Zr6Ru7Al16 [Fm-3m, cubic] by r2SCAN (remark: has imaginary modes) -> most imaginary phonon frequency -40 cm-1, highest phonon frequency 394 cm-1
P-3m1 SrMg2N2(0001) on Fm-3m PbS(100) by r²SCAN+rVV10 -> work of separation 0.78 J/m², shortest distance across 2.39 Å, interface dipole -0.80 eV
Sr2PaCl8 [C2/m, monoclinic] by r²SCAN+rVV10 -> sizes of spin moments (with spin-orbit coupling, Pa) 0.84 μB, net spin moment (with spin-orbit coupling) 0.93 μB per formula unit
Pt3GeBi5 [P31m] by r²SCAN+rVV10 -> nearest neighbours (Pt–Ge) 2.50 Å, nearest neighbours (Pt–Bi) 2.78 Å
MgAg2SiS4 [I-4, tetragonal] by HSE06 -> elastic constant C13 51.34 GPa, elastic constant C33 74.29 GPa, elastic constant C44 23.71 GPa, Poisson's ratio (Hill average) 0.358, longitudinal speed of sound in a polycrystal 4.726 km/s, transverse speed of sound in a polycrystal 2.224 km/s
ordered Rb1.5K0.5MgCl4 [P-3m1, trigonal] by r²SCAN+rVV10 -> distance to the next valence band 0.00 eV
Ti2SnO6 [P-31m, trigonal], electron transport by r²SCAN + SOC -> Seebeck coefficient at 300 K (doping 1e+18 per cm³) -538 μV/K, Seebeck coefficient at 300 K (doping 1e+19 per cm³) -341 μV/K, Seebeck coefficient at 300 K (doping 1e+20 per cm³) -159 μV/K, Seebeck coefficient at 300 K (doping 1e+21 per cm³) -46 μV/K
Sr2ScTaO6 [P2_1/c, monoclinic], evaluated at temperature T = 300 K by r2SCAN -> lattice thermal conductivity within one 100 nm grain (a) 2.6 W/(m K), lattice thermal conductivity within one 100 nm grain (b) 2.7 W/(m K), lattice thermal conductivity within one 100 nm grain (c) 2.6 W/(m K)
ScSi2 [I4_1/amd, tetragonal] by r2SCAN -> elastic constant (C11) 206 GPa, elastic constant (C12) 74.1 GPa, elastic constant (C13) 57.1 GPa, elastic constant (C33) 103 GPa, elastic constant (C44) 86.0 GPa, elastic constant (C66) 109 GPa
Ca4LaO(BO3)3 [Cm, monoclinic], Y_{Ca} defect, 4b site (0, 0.11, 0), under growth conditions most favorable to the defect by r²SCAN with HSE06 band edges -> formation energy with Fermi level in mid gap -0.62 eV
LiNbCl6 [R-3, rhombohedral], Mo_{Nb} defect by r²SCAN+rVV10 with HSE06 band edges (remark: The perfect crystal gains by a distortion that a defect or a carrier set off in another calculation, so it is probably unstable at 0 K, and these numbers are for the undistorted form) -> transition level above valence band (+1/0) 1.60 eV, transition level below conduction band (+1/0) 1.53 eV, transition level above valence band (0/-1) 2.32 eV, transition level below conduction band (0/-1) 0.81 eV
CaPd5In2 [Immm, orthorhombic] by r2SCAN (remark: elastically unstable) -> elastic constant (C44) 30.9 GPa, elastic constant (C55) -1.1 GPa, elastic constant (C66) 35.4 GPa